Simulation summary

## TiAu<sub>2</sub>Cu (110) (P4/mmm, tetragonal), 4.2 Å film
BEEF-vdW results
work function: 4.6 eV

## Nb<sub>3</sub>AlC<sub>2</sub> (0001) (P6<sub>3</sub>/mmc, hexagonal), outermost layer Al, subsurface Nb
r²SCAN results
work function: 4.1 eV

## IrGeSe, (001) film, about 14 Å thick (on the ordered crystal's own axes)
r²SCAN results
work function: 4.8 eV

## ScTiO (P-3m1), (10-12) surface
r²SCAN results
work function: 3.3 eV

## NiCu<sub>3</sub> (110) (Pm-3m, cubic), outermost layer NiCu, subsurface 2 Cu
r²SCAN results
work function: 4.2 eV

## ThMoB<sub>4</sub> (110) (Cmmm, orthorhombic), outermost layer 2 B, subsurface Th
r²SCAN results
work function: 3.8 eV

## HfTaCN (11-20) (P3m1, trigonal), 7.7 Å film
GGA-PBEsol results
work function: 4.0 eV

## ScTiNi2Sn2 (R3m), (0001) surface, ending in Sc over Ni
r²SCAN results
work function: 3.0 eV

## La<sub>3</sub>Ni<sub>3</sub>Zn (001) (Cmcm, orthorhombic), outermost layer LaNi, subsurface La
r²SCAN results
work function: 2.6 eV

## Ta<sub>5</sub>B<sub>2</sub>P (101) (I4/mcm, tetragonal), outermost layer half a layer of Ta, subsurface P
r²SCAN results
work function: 3.9 eV

## CaCu<sub>5</sub> (10-10) (P6/mmm, hexagonal), outermost layer CaCu, subsurface Cu
r²SCAN results
work function: 3.2 eV

## Zr<sub>3</sub>Cd<sub>2</sub>O (110) (P4<sub>1</sub>32, cubic)
r2SCAN+rVV10 results
work function: 3.9 eV

## ErRhSn (P-62m), (11-20) surface, ending in 2 Sn over 3 Rh
r²SCAN results
work function: 4.2 eV

## Ti3Cu (Pm-3n), (221) surface
GGA-PBEsol results
work function: 3.7 eV

## ZrVC<sub>2</sub> (10-11) (P6<sub>3</sub>/mmc, hexagonal)
r²SCAN results
work function: 2.7 eV

## SmRhO<sub>3</sub> (001) (Pnma, orthorhombic), 5.3 Å film
GGA-PBEsol results
work function: 4.3 eV

## EuCo2As2 (I4/mmm), (103) surface, ending in Co over As
r²SCAN results
work function: 3.9 eV

## Y<sub>5</sub>Ga<sub>3</sub> (010) (C2/m, monoclinic), outermost layer Y<sub>2</sub>Ga<sub>2</sub>, subsurface 2 Y
r²SCAN results
work function: 3.4 eV

## Ag<sub>2</sub>AlF<sub>6</sub> (001) (P2<sub>1</sub>/c, monoclinic), outermost layer Ag, subsurface F
r²SCAN results
work function: 6.6 eV

## Tb<sub>4</sub>Bi<sub>3</sub> (110) (I-43d, cubic), outermost layer half a layer of Bi, subsurface Tb
r2SCAN+rVV10 results
work function: 3.6 eV

## La<sub>2</sub>PtSi<sub>2</sub> (010) (C2/m, monoclinic), 8.6 Å film
HSE results
work function: 3.3 eV

## Y7Ga16Bi (P6/mmm), (11-22) surface
r²SCAN results
work function: 4.1 eV

## CoV2S4 (C2/m), (110) surface, ending in S over V
r²SCAN results
work function: 5.3 eV

## BaPtZnSn<sub>2</sub> (001) (P4/nmm, tetragonal), outermost layer Ba, subsurface Sn
r²SCAN results
work function: 2.1 eV